Calculated properties

1. K4Cd2SnGe (Amm2): r²SCAN unit cell volume (16 atoms) 572.5 Å³
2. Cu2MgIn2S5 (Cm): HSE06 unit cell volume 436.0 Å³, number of formula units Z 2, volume per atom 21.80 Å³
3. hexagonal CaAuSb (P63mc, no. 186): PBEsol unit cell volume 142.3 Å³, number of atoms in the cell 6
4. cubic cesium aluminate (CsAlO2) (Fd-3m, no. 227): WC unit cell volume 539.9 Å³, number of atoms in the cell 32